## monoclinic CuLuI4 (Pc)
HSE06 results
unit-cell volume (Z = 2): 508.3 Å³
volume per atom: 42.36 Å³